At the PBEsol against the same mixture level, SrIn3 [P63/mmc] (compare: mixture) shows a ΔE vs. competing-phase mixture (PBEsol) of 14 meV/atom.